| Crystal | Space group | System | Theory | Result | experiment |
|---|---|---|---|---|---|
| strontium zinc oxide | Cmcm, orthorhombic | - | r2SCAN meta-GGA | min. optical phonon freq. at Γ (imag. as negative) 24.46 cm-1; mean electronic dielectric constant ε∞ 3.869; directionally averaged long-wavelength refractive index 1.967 | - |
| LaGeO2Br | I4mm, tetragonal | - | DFT (PBEsol) | min. optical phonon freq. at Γ (imag. as negative) -137.5 cm-1 | - |
| Ge5Si2C | Cmm2 | at 4 GPa | DFT (PBEsol) | min. optical phonon freq. at Γ (imag. as negative) 75.75 cm-1 | - |
| BaCu2SiS3Se | P1 | on the lattice of BaCu2GeS3Se | PET-MAD-S 1.6 (machine-learned potential) | min. optical phonon freq. at Γ (imag. as negative) 25.93 cm-1 | - |
| scheelite-type yttrium orthovanadate | - | under uniaxial strain of +2% in the [001] direction | r2SCAN meta-GGA | min. optical phonon freq. at Γ (imag. as negative) 147.7 cm-1; mean electronic dielectric constant ε∞ 4.561; directionally averaged long-wavelength refractive index 2.136; extraordinary minus ordinary refractive index -0.094 | unstrained YVO4 (I41/amd): refractive index = 1.97 (at 800 nm), size of the birefringence = 0.2268 (single crystal, at 589 nm, positive uniaxial) |
| Al3Ga4N4As3 | R3m, rhombohedral | - | PET-OMAD-S (machine-learned potential) | min. optical phonon freq. at Γ (imag. as negative) 35.14 cm-1 | - |
| magnesium mercury zinc sulfide Mg2Hg2ZnS5 | R3m, rhombohedral | (11-20) plane strained biaxially by -0.75% | r2SCAN meta-GGA | min. optical phonon freq. at Γ (imag. as negative) 18.00 cm-1 | - |
| In2PSb | C2/m, monoclinic | - | DFT (PBEsol) | min. optical phonon freq. at Γ (imag. as negative) 76.51 cm-1 | - |
| potassium copper hydride KCuH2 | I-42d, tetragonal | - | DFT (PBEsol) | min. optical phonon freq. at Γ (imag. as negative) 78.78 cm-1; mean electronic dielectric constant ε∞ 5.502; directionally averaged long-wavelength refractive index 2.346; extraordinary minus ordinary refractive index 0.013 | - |
| Zr5TiSn2 intermetallic | I4/mmm, tetragonal | shear strain of +4.5% between the [001] and [110] directions | r2SCAN meta-GGA | min. optical phonon freq. at Γ (imag. as negative) 35.12 cm-1 | - |
| VGa intermetallic | Cmcm, orthorhombic | - | DFT (PBEsol) | min. optical phonon freq. at Γ (imag. as negative) 38.13 cm-1 | - |
| P-AlTi3C | - | - | PET-OMat-S (machine-learned potential) | min. optical phonon freq. at Γ (imag. as negative) 225.3 cm-1 | - |
| sodium lithium rhodium chloride Na2LiRhCl6 | R3, rhombohedral | - | r2SCAN meta-GGA | min. optical phonon freq. at Γ (imag. as negative) 67.22 cm-1 | - |
| GaAs | P42/mnm | - | DFT (PBEsol) | min. optical phonon freq. at Γ (imag. as negative) 15.12 cm-1 | - |
| tetradymite (Bi2Te2S) | R-3m, rhombohedral | shear strain of +2.4% between the [11-20] and [0001] directions | rVV10 | min. optical phonon freq. at Γ (imag. as negative) 34.06 cm-1 | - |
| Ba2Pt intermetallic | R-3m, rhombohedral | - | DFT (PBEsol) | min. optical phonon freq. at Γ (imag. as negative) 66.95 cm-1; 300 K lattice-scattering resistivity in the basal plane 21.51 micro-ohm cm; c-axis resistivity due to electron-phonon scattering at 300 K 26.40 micro-ohm cm; electron-phonon coupling strength λ 0.137; 300 K electron mean free path 16.90 nm | - |
| HfSn2GeAs4 | Cm, monoclinic | - | PET-MAD-S 1.6 (machine-learned potential) | min. optical phonon freq. at Γ (imag. as negative) -44.91 cm-1 | - |
| barium vanadium zinc fluoride BaVZnF6 | P312, trigonal | - | HSE06 hybrid DFT | min. optical phonon freq. at Γ (imag. as negative) 82.21 cm-1 | - |
| PtTiS2Se2 | P-3m1, trigonal | - | DFT-LDA | min. optical phonon freq. at Γ (imag. as negative) 47.14 cm-1 | - |
| strontium palladium copper germanide SrPdCuGe2 | I-4m2, tetragonal | - | PET-OMAD-S (machine-learned potential) | min. optical phonon freq. at Γ (imag. as negative) 53.07 cm-1 | - |
| Pd2AgAl intermetallic | P4/mmm, tetragonal | - | DFT (PBEsol) | min. optical phonon freq. at Γ (imag. as negative) 106.3 cm-1; 300 K lattice-scattering resistivity in the basal plane 5.090 micro-ohm cm; c-axis resistivity due to electron-phonon scattering at 300 K 3.552 micro-ohm cm; electron-phonon coupling strength λ 0.177; 300 K electron mean free path 26.48 nm | - |
| lanthanum sulfide bromide | P4/nmm, tetragonal | - | rVV10 | min. optical phonon freq. at Γ (imag. as negative) 58.42 cm-1 | - |
| chromium iridium telluride CrIrTe | Cmcm, orthorhombic | - | rVV10 | min. optical phonon freq. at Γ (imag. as negative) 70.92 cm-1 | - |
| silver copper aluminum selenide AgCuAl2Se4 | I-4, tetragonal | - | LC-ωPBE | min. optical phonon freq. at Γ (imag. as negative) 48.09 cm-1 | - |